{"compound": "NiRhZnIn", "space_group": "F-43m", "method": "r²SCAN", "total magnetic moment [μB per formula unit]": 0.22}
{"compound": "potassium indium sulfide (KInS2)", "space_group": "I-42d", "method": "r²SCAN", "total spin moment [μB per formula unit]": 0.00}
{"compound": "titanium cobalt gallium germanide (Ti3Co3GaGe2)", "space_group": "P-62m", "method": "r²SCAN", "net moment [μB/formula unit]": 0.00}
{"compound": "La2AlGeO6", "space_group": "C2/m", "method": "r²SCAN", "M_tot per f.u. [μB]": 0.00}
{"compound": "lanthanum tungsten oxide (La3WO7)", "space_group": "P2_1/m", "method": "r2SCAN+U", "total magnetic moment [μB per formula unit]": 0.00}
{"compound": "gadolinium manganese vanadium oxide (GdMn3V4O12)", "space_group": "Im-3", "method": "r2SCAN+rVV10", "remark": "the magnetic order is undecided", "net moment per formula unit [μB]": 13.0}
{"compound": "intermetallic Ti2Rh5Cu2Al5", "space_group": "P4mm", "method": "PBE", "magnetic moment [μB per formula unit]": 0.34}
{"compound": "iron(II) perrhenate (FeRe2O8)", "space_group": "P-3m1", "method": "r²SCAN", "remark": "the magnetic order is undecided", "M_tot per f.u. [μB]": 4.00}
{"compound": "TaIr3Al2", "space_group": "Pmma", "method": "r²SCAN", "magnetic moment [μB per formula unit]": 0.00}
{"compound": "cobalt nickel boride (CoNiB2)", "space_group": "Amm2", "method": "r²SCAN", "total magnetic moment [μB per formula unit]": 0.00}
{"compound": "intermetallic Ca2Ni", "space_group": "R-3m", "method": "PBE", "total magnetic moment per formula unit [μB]": 0.00}
{"compound": "Gd2AgHg", "space_group": "Fm-3m", "method": "r²SCAN", "net magnetic moment [μB per formula unit]": 0.00}
{"compound": "Ni2ZnGa", "space_group": "Fm-3m", "method": "r²SCAN", "total magnetic moment [μB per formula unit]": 0.00}
{"compound": "SiNH", "space_group": "Iba2", "method": "r²SCAN", "magnetic moment [μB/formula unit]": 0.00}
{"compound": "iron cobalt tin germanide (Fe8Co2SnGe)", "space_group": "I4/mmm", "method": "PBEsol", "remark": "another spin order may be lower", "magnetic moment [μB per formula unit]": 19.44}
{"compound": "NiAs-type chromium monotelluride", "method": "r²SCAN", "total magnetic moment [μB/formula unit]": 4.00}
{"compound": "nickel iron tantalum oxide (Ni2FeTaO6)", "space_group": "R3", "method": "r²SCAN", "remark": "other calculations of this phase find no net moment", "magnetic moment [μB per formula unit]": 5.0}
{"compound": "indium vanadium oxide (InVO3)", "space_group": "P-1", "method": "r2SCAN+U", "magnetic moment [μB/formula unit]": 0.00}
{"compound": "intermetallic Gd2Ag2In", "space_group": "P4/mbm", "method": "r²SCAN", "remark": "another spin order may be lower", "total magnetic moment per formula unit [μB]": 15.21}
{"compound": "TaNb2In", "space_group": "Cmmm", "method": "r²SCAN", "net moment [μB/formula unit]": 0.00}
{"compound": "intermetallic Lu2MnCo2", "space_group": "Immm", "method": "r²SCAN", "magnetic moment per formula unit [μB]": 0.00}
{"compound": "CaGeV2O8", "space_group": "C2/c", "method": "PBE+U", "total spin moment [μB/formula unit]": 0.00}
{"compound": "SnCdAg2Se3S", "space_group": "Pc", "method": "r2SCAN+rVV10", "total magnetic moment [μB per formula unit]": 0.00}
{"compound": "strontium copper ruthenium oxide (Sr2CuRuO6)", "space_group": "I4/m", "method": "r²SCAN", "magnetic moment [μB per formula unit]": 0.00}
{"compound": "barium zirconium nickel oxide (Ba2Zr2Ni3O8)", "space_group": "I4/mmm", "method": "PBE", "remark": "another spin order may be lower", "magnetic moment [μB per formula unit]": 0.70}
{"compound": "SRO (SrRuO3)", "space_group": "I4/mcm", "method": "PBEsol", "total spin moment [μB per formula unit]": 0.00}
{"compound": "barium manganese sulfide (Ba3Mn2S8)", "space_group": "R-3m", "method": "PBEsol", "remark": "not the ground state", "total magnetic moment [μB per formula unit]": 4.00}
{"compound": "intermetallic Co2NiAl", "space_group": "P4/mmm", "method": "HSE06", "remark": "other calculations of this phase find no net moment", "magnetic moment per formula unit [μB]": 3.36}
{"compound": "cerium copper germanide (CeCu2Ge2)", "space_group": "I4/mmm", "method": "PBEsol", "magnetic moment per formula unit [μB]": 0.42}
{"compound": "intermetallic ZrMnPt2", "space_group": "I4/mmm", "method": "r²SCAN", "total spin moment per formula unit [μB]": 0.00}
{"compound": "Mg3Sc4Ir", "space_group": "P4/mmm", "method": "r²SCAN", "remark": "doubtful", "net magnetic moment [μB/formula unit]": 0.40}
{"compound": "AgCo3CuAl3", "space_group": "P4mm", "method": "PBEsol", "remark": "another spin order may be lower", "M_tot per f.u. [μB]": 3.52}